DFT results

Within DFT (PBEsol), Ba5Bi2OSe (P4/mmm) (constrained to the Ba5Bi2OTe lattice) is found to have a Debye temperature ΘD from the average sound velocity of 179.3 K.

Sc4RuCuAgGa (R3m) (SL with (m, n) = (1, 1)) was studied in SevenNet-0 (machine-learned potential), where its Debye temperature ΘD from the average sound velocity equals 233.4 K.

Nb4Ru5Pt (C2/m) was studied in DFT (PBEsol), where its Debye temperature ΘD from the average sound velocity equals 393.5 K.

Within DFT (PBEsol), Sc2GaAl3N6 (P3m1) is found to have a Debye temperature ΘD from the average sound velocity of 901.4 K.

Within DFT (PBEsol), Sr2ScSbO6 (C2/m) is found to have a Debye temperature ΘD from the average sound velocity of 516.0 K.

Within r2SCAN meta-GGA, γ′-Ni3Al (Pm-3m) is found to have a Debye temperature ΘD from the average sound velocity of 544.0 K. Measurements on it find a Debye temperature of 462 K (from elastic constants, from measured elastic moduli).

Nb6CN5 (Amm2) was studied in DFT (PBEsol), where its Debye temperature ΘD from the average sound velocity equals 701.9 K.

Mn3Co (P-4m2) was studied in MACE-MPA-0 (machine-learned potential), where its Debye temperature ΘD from the average sound velocity equals 514.7 K.

Within HSE06 hybrid DFT, MgLaNO (Pmc21) is found to have a Debye temperature ΘD from the average sound velocity of 327.1 K.

CoAl2 (Cmcm) was studied in HSE12s, where its Debye temperature ΘD from the average sound velocity equals 615.9 K.

Within r2SCAN meta-GGA, BaPb2Te3 (P-3m1) is found to have a Debye temperature ΘD from the average sound velocity of 175.3 K.

ZnPb2S2Se (C2) was studied in DFT (PBEsol), where its Debye temperature ΘD from the average sound velocity equals 210.3 K.

Within DFT (PBEsol), Ba2SrIn (P4mm) is found to have a Debye temperature ΘD from the average sound velocity of 136.0 K.

Within DFT (PBEsol), Cu3AgZn (C2/c) is found to have a Debye temperature ΘD from the average sound velocity of 299.5 K.

Mg2Cd2CoCu3 (P4mm) (1 + 1 superlattice) was studied in DFT-LDA, where its Debye temperature ΘD from the average sound velocity equals 300.9 K.

Y5TiZn6 (Immm) was studied in DFT (PBEsol), where its Debye temperature ΘD from the average sound velocity equals 289.8 K.

CaBeAsH (P3m1) (on the lattice of CaBePH) was studied in r2SCAN meta-GGA, where its Debye temperature ΘD from the average sound velocity equals 575.0 K.

SnAu (Pm-3m) was studied in PET-OMat-S (machine-learned potential), where its Debye temperature ΘD from the average sound velocity equals 60.96 K.